Hf3Se2 (I4/mmm, no. 139) was studied in vdW-DF2, where its c33 equals 37.74 GPa, its c44 equals 13.05 GPa and its Poisson's ratio (Voigt–Reuss–Hill average) equals 0.240.
BaLa8Ir4 (C2/m) was studied in DFT-PBEsol, where its formation energy from the elements equals -0.48 eV per atom.
Within DFT-r2SCAN, Mg2SnGeN4 (Pmn21, no. 31) (600 K) is found to have a lattice contribution to the thermal conductivity along a within one grain of size 100 nm of 13 W m⁻¹ K⁻¹, a b-axis lattice thermal conductivity of a single 100 nm grain of 6.7 W m⁻¹ K⁻¹ and an intragranular κ_lat along the c axis (grain size 100 nm) of 11 W m⁻¹ K⁻¹.
Within r2SCAN+rVV10, CsSrPS4 (P21/m) is found to have a conduction-band effective mass along b of 0.57 m_e, an electron effective mass along a direction 10° from [001] of 0.72 m_e and an effective mass of electrons at an angle of 10° to the normal of the (100) plane of 1.0 m_e.
Cs2Mg(SCN)4·2H2O (C2/c, no. 15) was studied in r2SCAN+rVV10, where its single-crystal elastic constant C11 equals 40.4 GPa, its single-crystal elastic constant C12 equals 12.6 GPa, its single-crystal elastic constant C13 equals 12.0 GPa, its single-crystal elastic constant C22 equals 44.7 GPa, its single-crystal elastic constant C23 equals 9.6 GPa and its single-crystal elastic constant C33 equals 27.3 GPa.
CoNiAg6 (Cmmm, no. 65) was studied in DFT-HSE06 (remark: doubtful: it includes the strain energy of another functional's geometry), where its formation energy from the elements equals 0.16 eV per atom.
Within DFT-r2SCAN, La2NiIr3Al4 (P-4m2, no. 115) is found to have an Ir 5d orbital occupancy per atom of 8.2, a centroid of the occupied Ir 5d PDOS (E_F = 0) of -2.91 eV, an Al 3p orbital occupancy per atom of 2.0 and a centroid of the occupied Al 3p PDOS (E_F = 0) of -3.42 eV.
β-PbO2 (P42/mnm, no. 136) (300 K) was studied in DFT-r2SCAN, where its 100 × F_cubic/F_harmonic at classical thermal displacements equals 17, its four-phonon scattering as a percentage of all scattering of heat-carrying phonons equals 12 and its Wigner coherence term as a percentage of total κ_L equals 2.